Simulation summary

With a learned potential, harmonic, on a structure that the potential relaxed and DFT didn't, we obtain for InSb2S4Cl (C2/m) (element: Cl) a MLIP ratio of the top to the bottom of the first phonon gap (1 if gapless) of 1, a zero-point energy from a machine-learned potential of 32.8 meV per atom, a MLIP vibrational entropy S_vib at 298 K of 275.2 J/(mol K), an average vibrational frequency of Cl from a machine-learning potential of 117 cm^-1 and a 1D u_rms (Cl, 298 K, ML potential) of 0.142 Å.
With PET-MAD, harmonic, on a structure that the potential relaxed and DFT didn't, we obtain for TiSi2N4 (P-3m1) a MLIP ratio of the top to the bottom of the first phonon gap (1 if gapless) of 1.05, a zero-point energy from a machine-learned potential of 101.3 meV per atom and a MLIP vibrational entropy S_vib at 298 K of 70.0 J/(mol K).
Calculations on Cu3SF (P31c) with PET-MAD, harmonic, on a structure that the potential relaxed and DFT didn't yield a MLIP ratio of the top to the bottom of the first phonon gap (1 if gapless) of 1.31, a zero-point energy from a machine-learned potential of 34.3 meV per atom and a MLIP vibrational entropy S_vib at 298 K of 175.0 J/(mol K).
Calculations on Si2OS3 (P-31m) with a learned potential, harmonic, on a structure that the potential relaxed and DFT didn't yield a MLIP ratio of the top to the bottom of the first phonon gap (1 if gapless) of 1.1, a zero-point energy from a machine-learned potential of 68.9 meV per atom and a MLIP vibrational entropy S_vib at 298 K of 127.8 J/(mol K).
Calculations on magnesium nickel arsenide (MgNi5As4) (P4_2mc) with PET-MAD, harmonic, on a structure that the potential relaxed and DFT didn't yield a MLIP ratio of the top to the bottom of the first phonon gap (1 if gapless) of 1.11, a zero-point energy from a machine-learned potential of 33.0 meV per atom and a MLIP vibrational entropy S_vib at 298 K of 318 J/(mol K).
Calculations on the Mg-Au-Al compound Mg3Au2Al5 (C2/c) with PET-MAD, harmonic, on a structure that the potential relaxed and DFT didn't yield a MLIP ratio of the top to the bottom of the first phonon gap (1 if gapless) of 1, a zero-point energy from a machine-learned potential of 39.2 meV per atom and a MLIP vibrational entropy S_vib at 298 K of 293 J/(mol K).
With PET-MAD, harmonic, on a structure that the potential relaxed and DFT didn't, we obtain for strontium lanthanum copper nitride (SrLaCuN2) (I4mm) a MLIP ratio of the top to the bottom of the first phonon gap (1 if gapless) of 1.4, a zero-point energy from a machine-learned potential of 44.3 meV per atom and a MLIP vibrational entropy S_vib at 298 K of 143.0 J/(mol K).
Calculations on AlMgPO (P2) with PET-MAD, harmonic, on a structure that the potential relaxed and DFT didn't yield a MLIP ratio of the top to the bottom of the first phonon gap (1 if gapless) of 1, a zero-point energy from a machine-learned potential of 64.7 meV per atom and a MLIP vibrational entropy S_vib at 298 K of 70.4 J/(mol K).
Calculations on In2SbTe (P4/mmm) with a learned potential, harmonic, on a structure that the potential relaxed and DFT didn't yield a MLIP ratio of the top to the bottom of the first phonon gap (1 if gapless) of 1, a zero-point energy from a machine-learned potential of 16.3 meV per atom and a MLIP vibrational entropy S_vib at 298 K of 192.8 J/(mol K).
Calculations on Zr2GeN4 (Pnma) with PET-MAD, harmonic, on a structure that the potential relaxed and DFT didn't yield a MLIP ratio of the top to the bottom of the first phonon gap (1 if gapless) of 1, a zero-point energy from a machine-learned potential of 73.6 meV per atom and a MLIP vibrational entropy S_vib at 298 K of 122.5 J/(mol K).
Calculations on CaBa3GeN4 (P2_12_12_1) with PET-MAD, harmonic, on a structure that the potential relaxed and DFT didn't yield a MLIP ratio of the top to the bottom of the first phonon gap (1 if gapless) of 1.04, a zero-point energy from a machine-learned potential of 48.7 meV per atom and a MLIP vibrational entropy S_vib at 298 K of 251.1 J/(mol K).
With PET-MAD, harmonic, on a structure that the potential relaxed and DFT didn't, we obtain for yttrium gold fluoride (YAuF6) (P4/mnc) a MLIP ratio of the top to the bottom of the first phonon gap (1 if gapless) of 1.21, a zero-point energy from a machine-learned potential of 48.8 meV per atom and a MLIP vibrational entropy S_vib at 298 K of 215.2 J/(mol K).
Calculations on hafnium silicide (Hf7Si) (Fmmm) with PET-MAD, harmonic, on a structure that the potential relaxed and DFT didn't yield a MLIP ratio of the top to the bottom of the first phonon gap (1 if gapless) of 1.6, a zero-point energy from a machine-learned potential of 25.0 meV per atom and a MLIP vibrational entropy S_vib at 298 K of 317.6 J/(mol K).
With a learned potential, harmonic, on a structure that the potential relaxed and DFT didn't, we obtain for the Mn-Co-Ga compound MnCoGa (I4mm) a MLIP ratio of the top to the bottom of the first phonon gap (1 if gapless) of 1, a zero-point energy from a machine-learned potential of 34.0 meV per atom and a MLIP vibrational entropy S_vib at 298 K of 91.5 J/(mol K).
Calculations on copper tin oxide (Cu3SnO5) (P2_1) with PET-OMat, harmonic, on a structure that the potential relaxed and DFT didn't yield a MLIP ratio of the top to the bottom of the first phonon gap (1 if gapless) of 1.01, a zero-point energy from a machine-learned potential of 57.8 meV per atom and a MLIP vibrational entropy S_vib at 298 K of 196.2 J/(mol K).
Calculations on Mn2NF (Cmmm) with PET-OMat, harmonic, on a structure that the potential relaxed and DFT didn't yield a MLIP ratio of the top to the bottom of the first phonon gap (1 if gapless) of 1, a zero-point energy from a machine-learned potential of 50.8 meV per atom and a MLIP vibrational entropy S_vib at 298 K of 97.6 J/(mol K).
Calculations on yttrium scandium fluoride (YScF6) (P2_1/m) with PET-MAD, harmonic, on a structure that the potential relaxed and DFT didn't yield a MLIP ratio of the top to the bottom of the first phonon gap (1 if gapless) of 1, a zero-point energy from a machine-learned potential of 53.1 meV per atom and a MLIP vibrational entropy S_vib at 298 K of 176.0 J/(mol K).
Calculations on V3Ni (Pm-3n) with a learned potential, harmonic, on a structure that the potential relaxed and DFT didn't yield a MLIP ratio of the top to the bottom of the first phonon gap (1 if gapless) of 1, a zero-point energy from a machine-learned potential of 39.0 meV per atom and a MLIP vibrational entropy S_vib at 298 K of 107.2 J/(mol K).
With a learned potential, harmonic, on a structure that the potential relaxed and DFT didn't, we obtain for nickel manganese oxide (Ni2Mn3O8) (Pmn2_1) a MLIP ratio of the top to the bottom of the first phonon gap (1 if gapless) of 1, a zero-point energy from a machine-learned potential of 76.4 meV per atom and a MLIP vibrational entropy S_vib at 298 K of 198 J/(mol K).
With a learned potential, harmonic, on a structure that the potential relaxed and DFT didn't, we obtain for the Hf-Nb compound Hf5Nb3 (Immm) a MLIP ratio of the top to the bottom of the first phonon gap (1 if gapless) of 1, a zero-point energy from a machine-learned potential of 20.6 meV per atom and a MLIP vibrational entropy S_vib at 298 K of 340.8 J/(mol K).
With a learned potential, harmonic, on a structure that the potential relaxed and DFT didn't, we obtain for Sc2GeS5 (Imm2) a MLIP ratio of the top to the bottom of the first phonon gap (1 if gapless) of 1, a zero-point energy from a machine-learned potential of 44.5 meV per atom and a MLIP vibrational entropy S_vib at 298 K of 208.0 J/(mol K).
With PET-MAD, harmonic, on a structure that the potential relaxed and DFT didn't, we obtain for Cu2Pd3Te4 (R-3m) a MLIP ratio of the top to the bottom of the first phonon gap (1 if gapless) of 1.2, a zero-point energy from a machine-learned potential of 19.4 meV per atom and a MLIP vibrational entropy S_vib at 298 K of 403.2 J/(mol K).
With a learned potential, harmonic, on a structure that the potential relaxed and DFT didn't, we obtain for vanadium ruthenium copper germanide (V3Ru5CuGe) (R3m) (element: Ge) a MLIP ratio of the top to the bottom of the first phonon gap (1 if gapless) of 1, a zero-point energy from a machine-learned potential of 37.5 meV per atom, a MLIP vibrational entropy S_vib at 298 K of 279 J/(mol K), an average vibrational frequency of Ge from a machine-learning potential of 201 cm^-1 and a 1D u_rms (Ge, 298 K, ML potential) of 0.061 Å.
With a learned potential, harmonic, on a structure that the potential relaxed and DFT didn't, we obtain for hafnium tantalum tungsten boride (HfTaWB4) (Imm2) a MLIP ratio of the top to the bottom of the first phonon gap (1 if gapless) of 2.02, a zero-point energy from a machine-learned potential of 77.0 meV per atom and a MLIP vibrational entropy S_vib at 298 K of 120.4 J/(mol K).